BiRh(SeO$_{3}$)$_{3}$ [P2$_{1}$2$_{1}$2$_{1}$] / r2SCAN shifted to the HSE06 gap / refractive index n$_{a}$ at 589 nm 2.10 / refractive index n along [010] at λ = 589 nm 2.14 / n$_{c}$(589 nm) 2.08
RbAc2US6 [R3] / r2SCAN+rVV10 / energy above the convex hull 115 meV per atom / cohesive energy 5.30 eV per atom / mass per unit volume 5.15 g cm⁻³ / spin-orbit-corrected formation energy per atom -2.014 eV per atom
Rb$_{2}$MoWCl$_{12}$ [R-3m], +4.5% biaxial strain in the (0001) plane / PBEsol (remark: doubtful: the average over energy may be far from the value at the Fermi level itself, and can even change the other way) / density of states within about 0.4 eV of the Fermi energy 0.562 states/eV per atom
TiNiB3 [Cmcm] / r²SCAN / average QTAIM charge of Ti 1.54 e / average QTAIM charge of Ni 0.23 e / average QTAIM charge of B -0.59 e
MgZnSe$_{2}$ [Pmc2$_{1}$], electrons / HSE06 + spin-orbit coupling / Seebeck coefficient at 600 K and a carrier concentration of 1e+18 cm⁻³ -362 μV/K / Seebeck coefficient at 600 K and a carrier concentration of 1e+19 cm⁻³ -176 μV/K / Seebeck coefficient at 600 K and a carrier concentration of 1e+20 cm⁻³ -54 μV/K
Sr$_{16}$Ti$_{8}$O$_{31}$ [P-1] / HSE06 / max. abs. magnetic moment per Ti atom (within atomic spheres) 0.14 Bohr magnetons
Ba2SnI6 [C2/m], on the lattice of Sr2SnI6 / rVV10 (remark: without LO-TO splitting) / ω$_{max}$(Γ) 124 cm⁻¹
Hf$_{2}$Zr$_{4}$Ti [C2/m] / r²SCAN / distance between the nearest zirconium and titanium atoms 3.07 Å / first-neighbor distance r(Hf–Hf) 3.11 Å
Li$_{2}$Mn$_{3}$O$_{7}$ [P-1] / r2SCAN+U shifted to the HSE06 gap / lowest photon energy with direct absorption coefficient α$_{dir}$ ≥ 1 μm⁻¹ 3.60 eV / calculated E$_{onset}$ − E$_{g}$ 0.16 eV / lowest photon energy with direct absorption coefficient α$_{dir}$ ≥ 10 μm⁻¹ 4.15 eV / direct contribution to the absorption coefficient at 589 nm 0.00 per μm / photovoltaic efficiency limit of a 0.5 μm film from direct optical transitions 0.8 %
Fe$_{2}$P$_{2}$O$_{7}$ [P2$_{1}$/c] / r2SCAN+U / total magnetic moment per atom 0.00 μB/atom
V$_{2}$O$_{5}$ [Pnma], fluorine replacing oxygen, site 4c at 0.29 0.25 0.88, in equilibrium with the phases into which the crystal would decompose / r2SCAN+rVV10 with HSE06 band edges / midgap formation energy -0.25 eV
In$_{2}$Se$_{2}$S [I4$_{1}$md] / r2SCAN+rVV10 / percentage change in lattice constant a for a volume change of 1% 0.27 / Δc/c$_{0}$ in percent at a ΔV/V$_{0}$ of 1% 0.45